Within AMSET (on r2SCAN's bands), Sb2SeS2 (Pnma) (light: 638, lifetime: 1, gap: HSE06, bands: semilocal) is found to have an electron mobility in the cell of 31.6 cm²/(V s) and a hole mobility (μ_h) of the cell's absorber of 27.1 cm²/(V s).

ZrPtP (P-6m2) was studied in r2SCAN meta-GGA, where its minimum platinum–phosphorus bond distance d_min equals 2.31 Å and its minimum zirconium–platinum bond distance d_min equals 2.95 Å.

Ga_i in chalcopyrite silver gallium ditelluride was studied in HSE06 hybrid DFT, where its (+1/0) donor level above the valence band equals 1.27 eV and its (+1/0) donor level below the conduction band equals 0.00 eV.

Within RPBE, a (001)-oriented MnIr2Cu surface (P4/nmm) (slab: large) is found to have an energy of hydrogen adsorption with the revised Perdew–Burke–Ernzerhof (RPBE) functional of -0.07 eV.

SrAu2Ga (Pnma) was studied in r2SCAN meta-GGA, where its N(E_F) including spin-orbit coupling equals 0.22 per eV per atom.

Within r2SCAN+rVV10, bilayer NbFeTe2 is found to have a normal stiffness of 58.4 GPa/nm, a tangential interface stiffness (K_t) of 11.6 GPa/nm and an interlayer gap d_gap (nucleus to nucleus) of 2.84 Å.

Nb(110) on Y2SiO5(−111) (X2 oxyorthosilicate structure) was studied in r2SCAN+rVV10 (remark: this method failed its lab check), where its separation work equals 1.54 J/m², its adhesion energy W_ad (capped at twice the metal's surface energy) equals 1.54 J/m² and its contact angle θ equals 112 °.

Within r2SCAN meta-GGA, ZrRh4Zn2Sn (P4/mmm) is found to have a formation energy of -0.7 eV atom⁻¹.